First-principles data

* CoCaGe [P4/nmm, tetragonal], at 3 gigapascals: PBEsol+DMFT maximum long-time d-shell magnetic moment in the paramagnetic phase 0.214 Bohr magnetons, largest instantaneous d-shell magnetic moment 1.397 Bohr magnetons, ratio of the quasiparticle effective mass to the band mass 1.263
* CuCo4 [I4/m, tetragonal], in the Ir4Cu lattice: PBEsol+DMFT maximum long-time d-shell magnetic moment in the paramagnetic phase 1.657 Bohr magnetons, largest instantaneous d-shell magnetic moment 1.897 Bohr magnetons
* Cu3As2O8 [P-1, triclinic]: PBEsol+DMFT (remark: not the ground state) maximum long-time d-shell magnetic moment in the paramagnetic phase 0.920 Bohr magnetons, largest instantaneous d-shell magnetic moment 0.968 Bohr magnetons
* FeReAu2Ga4 [P2/m], 2 + 2 superlattice: PBEsol+DMFT maximum long-time d-shell magnetic moment in the paramagnetic phase 0.969 Bohr magnetons, largest instantaneous d-shell magnetic moment 1.946 Bohr magnetons, ratio of the quasiparticle effective mass to the band mass 1.729
* Pb3SnMn2 [Fmm2, orthorhombic], under biaxial strain of -1.2% in the (001) plane: PBEsol+DMFT maximum long-time d-shell magnetic moment in the paramagnetic phase 3.088 Bohr magnetons, largest instantaneous d-shell magnetic moment 3.337 Bohr magnetons
* Fe5Ge [P-3m1, trigonal], under biaxial strain of -1% in the (11-20) plane: PBEsol+DMFT maximum long-time d-shell magnetic moment in the paramagnetic phase 2.235 Bohr magnetons, largest instantaneous d-shell magnetic moment 2.546 Bohr magnetons
* Ni5GeAs [P4/mmm], neutral Ge vacancy, 28-atom cell: PBEsol+DMFT maximum long-time d-shell magnetic moment in the paramagnetic phase 0.063 Bohr magnetons, largest instantaneous d-shell magnetic moment 1.002 Bohr magnetons
* Ga2IrCr [Fm-3m, cubic]: PBEsol+DMFT maximum long-time d-shell magnetic moment in the paramagnetic phase 3.056 Bohr magnetons, largest instantaneous d-shell magnetic moment 3.379 Bohr magnetons
* vanadium monoselenide [P6_3/mmc, hexagonal], under biaxial strain of -0.8% in the (0001) plane: PBEsol+DMFT (remark: not the ground state) maximum long-time d-shell magnetic moment in the paramagnetic phase 2.944 Bohr magnetons, largest instantaneous d-shell magnetic moment 3.096 Bohr magnetons
* hexagonal close-packed nickel, Ir_{Ni}, 6.25% Ir doping: PBEsol+DMFT maximum long-time d-shell magnetic moment in the paramagnetic phase 0.359 Bohr magnetons, largest instantaneous d-shell magnetic moment 1.047 Bohr magnetons
* MoSTe [R3m, rhombohedral], under biaxial strain of +2% in the (0001) plane: PBEsol+DMFT maximum long-time d-shell magnetic moment in the paramagnetic phase 0.065 Bohr magnetons, largest instantaneous d-shell magnetic moment 1.776 Bohr magnetons
* MnFeCo3Ni2Pd [P-1]: PBEsol+DMFT maximum long-time d-shell magnetic moment in the paramagnetic phase 3.486 Bohr magnetons, largest instantaneous d-shell magnetic moment 3.650 Bohr magnetons
* ordered Hf0.5Ti0.5CoPdIn [P4mm, tetragonal], (1,1) superlattice: PBEsol+DMFT maximum long-time d-shell magnetic moment in the paramagnetic phase 0.494 Bohr magnetons, largest instantaneous d-shell magnetic moment 1.603 Bohr magnetons, ratio of the quasiparticle effective mass to the band mass 1.722
* Co [P6/mmm], (0001) surface, 3.2 Å film: PBEsol+DMFT maximum long-time d-shell magnetic moment in the paramagnetic phase 1.604 Bohr magnetons, largest instantaneous d-shell magnetic moment 1.880 Bohr magnetons, ratio of the quasiparticle effective mass to the band mass 4.777
* WVO2 [R-3m, rhombohedral]: PBEsol+DMFT maximum long-time d-shell magnetic moment in the paramagnetic phase 0.689 Bohr magnetons, largest instantaneous d-shell magnetic moment 1.850 Bohr magnetons, ratio of the quasiparticle effective mass to the band mass 1.678
* Pt4VMnMo2 [Cmmm, orthorhombic]: PBEsol+DMFT maximum long-time d-shell magnetic moment in the paramagnetic phase 3.097 Bohr magnetons, largest instantaneous d-shell magnetic moment 3.390 Bohr magnetons